{"formula": "ordered BeSi0.25Ge0.75P0.5Sb0.5As", "sg": "P1, triclinic", "xc": "DFT (r2SCAN)", "unit cell volume (16 atoms) [Å³]": 324.7}
{"formula": "MgZn2O3 (magnesium zinc oxide)", "sg": "P3m1, trigonal", "xc": "rigid-ion Morse (force field)", "unit cell volume (6 atoms) [Å³]": 70.82}
{"formula": "Pb2CdSnSe4 (lead cadmium tin selenide)", "sg": "P2/m, monoclinic", "xc": "DFT (r2SCAN)", "unit cell volume [Å³]": 217.7, "number of atoms in the cell": 8, "volume per atom [Å³]": 27.21}
{"formula": "Nb2Au intermetallic", "sg": "P-1, triclinic", "xc": "hybrid DFT (HSE06)", "unit cell volume [Å³]": 106.3, "number of formula units Z": 2, "volume per atom [Å³]": 17.71}
{"formula": "Fe5SiC2", "sg": "Fmm2, orthorhombic", "xc": "DFT (PBE)", "unit cell volume (64 atoms) [Å³]": 595.2, "volume per atom [Å³]": 9.300}
{"formula": "Zn(SeCN)2", "sg": "P41212, tetragonal", "xc": "DFT (r2SCAN)", "unit cell volume (Z = 4) [Å³]": 669.8}
{"formula": "MoRuGe4 (molybdenum ruthenium germanide)", "sg": "P21/m, monoclinic", "xc": "PET-OMAD-S (machine-learned potential)", "unit cell volume (12 atoms) [Å³]": 184.0, "volume per atom [Å³]": 15.33}
{"formula": "Ba2SrMg intermetallic", "sg": "F-43m, cubic", "xc": "hybrid DFT (HSE06)", "unit cell volume [Å³]": 776.4, "number of atoms in the cell": 16}
{"formula": "Ga4PAs3", "sg": "Amm2, orthorhombic", "xc": "GFN1-xTB (tight binding)", "unit cell volume [Å³]": 377.8, "number of formula units Z": 2, "volume per atom [Å³]": 23.61}
{"formula": "MgCd2S3", "sg": "P-3m1", "xc": "DFT (PBEsol)", "unit cell volume [Å³]": 113.7, "number of formula units Z": 1, "volume per atom [Å³]": 18.95}
{"formula": "LiCuIn2Se2S2", "sg": "C2, monoclinic", "xc": "r2SCAN-L", "unit cell volume (Z = 2) [Å³]": 378.4}
{"formula": "GaBrCl", "sg": "C2/m, monoclinic", "xc": "r2SCAN+D4", "unit cell volume [Å³]": 350.6, "number of atoms in the cell": 12, "volume per atom [Å³]": 29.22}